Calculated properties

Within vdW-DF3-opt2, rock-salt ytterbium monosulfide [Fm-3m, #225] is found to have a cell volume V of 167.8 Å³ and a number of atoms in the cell of 8.
T′-neodymium cuprate [I4/mmm, #139] was studied in r²SCAN+U, where its cell volume V (Z = 2) equals 191.8 Å³.
Sn4Si [R-3m] was studied in GFN1-xTB (tight binding), where its cell volume V (hexagonal axes, 30 atoms) equals 942.3 Å³.
SrCo3AlGa [P6_3/mmc, #194] was studied in GGA-PBEsol, where its cell volume V (12 atoms) equals 182.2 Å³.
Within r²SCAN, Ni2TiAl [Fm-3m] is found to have a cell volume V (16 atoms) of 199.8 Å³.
Within PET-OMat-S (machine-learned potential), Ti5Te4 [I4/m, #87] is found to have a cell volume V (Z = 2) of 392.6 Å³.
Within r²SCAN, CaPd2GeP [Fmm2, #42] is found to have a cell volume V (Z = 4) of 354.0 Å³.
V3SI3Br4 [Cm, #8] was studied in r²SCAN+U+rVV10, where its cell volume V equals 624.8 Å³ and its number of formula units Z equals 2.
CdSn5O6 [Cm, #8] was studied in MACE-MPA-0 (machine-learned potential), where its cell volume V equals 454.2 Å³, its number of formula units Z equals 2 and its volume per atom equals 18.93 Å³.
Within HSE, RbSn3Sb3 [P3m1, #156] is found to have a cell volume V of 250.4 Å³ and a number of formula units Z of 1.
Within r²SCAN+rVV10, SrHfP2 [R-3m] is found to have a cell volume V (hexagonal axes) of 270.0 Å³ and a number of atoms in the cell of 12.
Within r²SCAN, WReRuAl [F-43m, #216] is found to have a cell volume V of 231.0 Å³ and a number of formula units Z of 4.
Within vdW-DF, cubic aluminum arsenide is found to have a cell volume V of 197.9 Å³ and a number of formula units Z of 4.
Ba2MoN2 [C2/m] was studied in r²SCAN, where its cell volume V (Z = 4) equals 478.6 Å³.
SnP2 [Pa-3, #205] was studied in MACE-MPA-0 (machine-learned potential), where its cell volume V (Z = 4) equals 257.3 Å³ and its volume per atom equals 21.44 Å³.
Within MACE-MPA-0 (machine-learned potential), Ni2AuIn [P4/mmm] is found to have a cell volume V of 59.59 Å³ and a number of formula units Z of 1.
B2Al4N3Sb3 [P3m1, #156] was studied in rVV10, where its cell volume V (Z = 1) equals 201.5 Å³.
Within PET-MAD-S 1.6+D3(BJ) (machine-learned potential), ordered Mg0.75Zn0.25O [Pm-3m, #221] is found to have a cell volume V (8 atoms) of 74.00 Å³.
Ag5Sn [Cmmm] was studied in GGA-PBEsol, where its cell volume V (12 atoms) equals 211.4 Å³.
layered hexagonal MgMoN2 was studied in AM05, where its cell volume V equals 76.24 Å³ and its number of formula units Z equals 2.
Ti3MoSi2C6 [C2] was studied in GGA-PBEsol, where its cell volume V equals 287.5 Å³ and its number of formula units Z equals 2.
PtAg3 [Pm-3m, #221] was studied in r²SCAN, where its cell volume V equals 66.64 Å³ and its number of atoms in the cell equals 4.
Within r²SCAN, Mn5GaAl4 [P4/mmm, #123] is found to have a cell volume V of 138.7 Å³, a number of formula units Z of 1 and a volume per atom of 13.87 Å³.
Bi2SbS4 [Imma] was studied in PET-OMat-S (machine-learned potential), where its cell volume V (28 atoms) equals 759.4 Å³.